Within r2SCAN+rVV10, AgBi2SbTe4 (#10) is found to have a CIE 1976 lightness of 89, an a* (CIELAB colour) of 0.00, a CIELAB b* of -2 and a CIE 1976 a,b chroma of 2.
C7Re2Sc5 (#65) was studied in r2SCAN, where its bulk modulus equals 190 GPa.
Within r2SCAN, Ac6WO12 (R-3) is found to have a computed energy gap of 3.5 eV.
FeMnS2 (#115) was studied in r2SCAN+rVV10 shifted to the HSE06 gap, where its RI at 589 nm (polarization ⊥ c) equals 2.92 and its refractive index at 589 nm for light polarized along c equals 2.29.
Within r2SCAN, Li3RuO4 (P2/c) (at 300 K) is found to have a percentage ratio of third-order to harmonic forces under classical thermal sampling of 18 and a four-phonon percentage of the total scattering rate of heat-carrying phonons of 17.
α-Y2Si2O7 (P-1) was studied in r2SCAN, where its electron DOS effective mass equals 0.67 m_e, its effective density of states in the conduction band at 300 K equals 1.4e+19 cm^-3, its E_CB2 − E_CB1 equals 0.18 eV, its hole effective mass equals 20 m_e, its density of states effective mass of holes equals 9.8 m_e and its effective density of states in the valence band at 300 K equals 7.7e+20 cm^-3.
GeMg4O3S2 (#8) was studied in HSE06, where its computed energy gap equals 3.0 eV.
a vertical BiOCl/BiOBr heterostructure of monolayers was studied in r2SCAN+rVV10 with HSE06 band edges, where its ΔEc (BiOCl relative to BiOBr) equals 0.0526 eV.